ZnSiN2 in I-42d, +1% biaxial strain in the (001) plane | DD-r²SCANH | calculated E<sub>g</sub>: 5.15 eV